Calculated properties

Antisite sulfur on the arsenic sublattice (SAs) in orpiment (As2S3) (Wyckoff 4e, x = 0.1, y = 0.31, z = 0.23) was studied in r²SCAN+rVV10 with HSE06 band edges (remark: further charges may be stable), where its transition level ε(+/−) measured from the VBM equals 1.31 eV and its transition level ε(+/−) measured down from the CBM equals 1.42 eV.
Within hybrid DFT (HSE06), oxygen-site nitrogen (NO) in Nd(SO4)(OH) (space group #14) (Wyckoff 4e, x = 0.2, y = 0.07, z = 0.95) (remark: 4f levels left out) is found to have a transition level ε(0/−) measured from the VBM of 2.77 eV and a transition level ε(0/−) measured down from the CBM of 4.61 eV.